Q: What does MACE-MPA-0 (machine-learned potential) give for MgZr4Cu (space group P4/mmm)?
A: The conventional cell volume (6 atoms) is 128.0 Å³.

Q: What does r2SCAN+D3(BJ) give for Fr2KIBr2 (space group C2/m)?
A: The unit cell volume (Z = 4) is 1152 Å³ and the volume per atom is 47.99 Å³.

Task: estimate the r²SCAN result for ScZr2CN2 (space group P-3m1).
Answer: unit cell volume (Z = 1) 73.08 Å³

Task: estimate the r²SCAN result for PdPt5B3 (space group C2/m).
Answer: cell volume V (Z = 4) 479.5 Å³

Q: What does PBEsol give for AgTlSnF6 (space group P312)?
A: The unit-cell volume (Z = 1) is 173.2 Å³.

Q: What does r2SCAN+rVV10 give for TlPrTe2 (space group R-3m)?
A: The volume of the conventional unit cell (hexagonal axes) is 438.4 Å³ and the number of formula units Z is 3.

Task: estimate the r²SCAN result for Nb3TiC2Ge2 (space group P3m1).
Answer: cell volume V 112.8 Å³, number of formula units Z 1 and volume per atom 14.09 Å³

Task: estimate the PET-OMat-S (machine-learned potential) result for HfZrTa6Ge4 (space group Amm2).
Answer: cell volume V 430.6 Å³ and number of formula units Z 2

Task: estimate the PET-MAD-S 1.6 (machine-learned potential) result for Sc2InGa2N5 (space group C2/m).
Answer: unit cell volume 216.0 Å³, number of formula units Z 2 and volume per atom 10.80 Å³

Task: estimate the r2SCAN+D4 result for Ba3Ca4O7 (space group Immm).
Answer: conventional cell volume (Z = 2) 478.1 Å³ and volume per atom 17.07 Å³

Task: estimate the r²SCAN result for Ag3Ga (space group P-6m2).
Answer: unit cell volume (4 atoms) 68.20 Å³

Task: estimate the r2SCAN+D3(BJ) result for C6H4Te4 (space group P21/c).
Answer: unit cell volume 1026 Å³ and number of atoms in the cell 56

Q: What does SCAN give for Ba2AgN (space group R3m)?
A: The unit cell volume (hexagonal axes) is 344.9 Å³ and the number of atoms in the cell is 12.

Q: What does r2SCAN+rVV10 give for Y3Ag3Sn2Se8 (space group R-3m)?
A: The conventional cell volume (hexagonal axes, 48 atoms) is 1178 Å³.

Task: estimate the LDA result for Zr2BiAsSe2 (space group Cm).
Answer: unit cell volume 257.7 Å³, number of formula units Z 2 and volume per atom 21.47 Å³

Task: estimate the r2SCAN+rVV10+SOC result for MgCd3Te2S2 (space group Fmm2).
Answer: volume of the conventional unit cell (32 atoms) 926.8 Å³

Q: What does r2SCAN+rVV10 give for Tl2Se3Cl2 (space group C2)?
A: The unit cell volume is 409.4 Å³ and the number of formula units Z is 2.

Q: What does PET-OMat-S (machine-learned potential) give for sodium carbide (NaC) (space group Immm)?
A: The volume of the unit cell (Z = 4) is 144.9 Å³ and the volume per atom is 18.12 Å³.

Task: estimate the MACE-MPA-0 (machine-learned potential) result for BaMgIn3Ga (space group P3m1).
Answer: unit cell volume 168.7 Å³, number of formula units Z 1 and volume per atom 28.12 Å³

Task: estimate the rigid-ion Morse (force field) result for SrMg4O5 (space group C2/m).
Answer: conventional cell volume (20 atoms) 225.1 Å³

Task: estimate the r²SCAN result for LiTaNb2HO3 (space group P4/mmm).
Answer: volume of the unit cell 79.76 Å³ and number of formula units Z 1

Q: What does PET-OMat-S (machine-learned potential) give for MgMnSe2 (space group Cm)?
A: The unit-cell volume is 632.3 Å³ and the number of formula units Z is 6.

Q: What does PBEsol give for FeIr6Cu (space group P4/mmm)?
A: The unit-cell volume is 107.9 Å³, the number of atoms in the cell is 8 and the volume per atom is 13.48 Å³.

Q: What does r2SCAN+rVV10 give for TlLaSe2 (space group P6_3/mmc)?
A: The cell volume is 254.0 Å³ and the number of atoms in the cell is 8.